Computed values

strontium copper scandium sulfide SrCuScS₃ in Cmcm, orthorhombic; r2SCAN; volume of the unit cell (24 atoms) 481.2 Å³
WCl6 in R-3; rev-vdW-DF2; volume of the unit cell (hexagonal axes, Z = 3) 532.4 Å³; volume per atom 25.35 Å³
indium gallium aluminum antimonide In₂GaAl₂Sb₅ in I-4m2, tetragonal; r2SCAN; volume of the unit cell 630.5 Å³; number of formula units Z 2
B2 CoFe; PBE; volume of the unit cell 23.16 Å³; number of atoms in the cell 2
scandium lutetium aluminum oxide ScLuAl₂O₆ in P2₁/c, monoclinic; SevenNet-l3i5 (machine-learned potential); volume of the unit cell (20 atoms) 225.3 Å³; volume per atom 11.26 Å³
hafnium molybdenum silicide HfMoSi₄ in P4/mmm, tetragonal; PBEsol; volume of the unit cell (6 atoms) 86.71 Å³
Ca2Zn2Br in R-3m; r²SCAN+rVV10; volume of the unit cell (hexagonal axes, 15 atoms) 376.6 Å³
Au1 Cu1 F2 Pb2 S2 in P-4m2, tetragonal; PBEsol; volume of the unit cell (Z = 1) 139.5 Å³
intermetallic ZrIrCoAl in F-43m, cubic; HSE06; volume of the unit cell (Z = 4) 243.1 Å³; volume per atom 15.19 Å³
cubic CaZrO3 in Pm-3m; r2SCAN; volume of the unit cell (Z = 1) 69.52 Å³; volume per atom 13.90 Å³
tungsten molybdenum oxide WMoO₆ in Imma, orthorhombic; r2SCAN; volume of the unit cell 450.6 Å³; number of formula units Z 4
Ti3In in Pm-3m; PET-OMAD-S (machine-learned potential); volume of the unit cell (Z = 1) 69.56 Å³
yttrium scandium silver sulfide YSc₂Ag₃S₆ in P31m, trigonal; SCAN+rVV10; volume of the unit cell 255.2 Å³; number of formula units Z 1; volume per atom 21.27 Å³
Y2Sc2InN5 in I4/mmm; PBE; volume of the unit cell (Z = 2) 264.7 Å³
intermetallic Ti₃CrSn₈ in C2, monoclinic; r2SCAN; volume of the unit cell (Z = 2) 527.3 Å³
TaGeW2Si2 in Amm2; PET-OMat-S (machine-learned potential); volume of the unit cell 183.9 Å³; number of formula units Z 2